When tetragonal AlRh2Mg (P4/mmm) is calculated with r2SCAN+rVV10, the ρ0λ within the basal plane is 11.19 10⁻¹⁶ Ω m² and the ρλ product along [001] is 12.34 10⁻¹⁶ Ω m².
We ran r²SCAN on NiLi3 (P4/mmm) (on the lattice of NiAu3) and found that its ρ0λ within the basal plane is 9.646 10⁻¹⁶ Ω m² and its ρλ product along [001] is 13.76 10⁻¹⁶ Ω m².
We ran PBEsol on trigonal CuV2CS2 (P3m1) and found that its ρ0λ within the basal plane is 12.01 10⁻¹⁶ Ω m², its ρλ product along [001] is 38.37 10⁻¹⁶ Ω m², its νH is 0.298, its longitudinal wave speed cL in a polycrystal is 7.258 km/s, its polycrystalline transverse sound velocity is 3.894 km/s and its ΘD (elastic) is 560.4 K.
We ran r²SCAN on tetragonal ZnAu2Cu (I-4m2) and found that its ρ0λ within the basal plane is 9.295 10⁻¹⁶ Ω m² and its ρλ product along [001] is 7.439 10⁻¹⁶ Ω m².
When tetragonal CdPt2Sc (I-4m2) is calculated with r²SCAN, the ρ0λ within the basal plane is 14.79 10⁻¹⁶ Ω m² and the ρλ product along [001] is 17.49 10⁻¹⁶ Ω m².
We ran PBEsol on tetragonal Zn3Hf (P4/mmm) and found that its ρ0λ within the basal plane is 9.136 10⁻¹⁶ Ω m², its ρλ product along [001] is 12.77 10⁻¹⁶ Ω m², its νH is 0.311, its longitudinal wave speed cL in a polycrystal is 4.115 km/s, its polycrystalline transverse sound velocity is 2.156 km/s and its ΘD (elastic) is 287.8 K.
When tetragonal AuRuSr2Si2 (P-4m2) is calculated with PBEsol, the ρ0λ within the basal plane is 26.61 10⁻¹⁶ Ω m², the ρλ product along [001] is 25.76 10⁻¹⁶ Ω m², the νH is 0.160, the longitudinal wave speed cL in a polycrystal is 3.431 km/s, the polycrystalline transverse sound velocity is 2.182 km/s and the ΘD (elastic) is 250.6 K.
When tetragonal AuYP2 (I-4m2) is calculated with SOGGA11, the ρ0λ within the basal plane is 32.16 10⁻¹⁶ Ω m² and the ρλ product along [001] is 38.27 10⁻¹⁶ Ω m².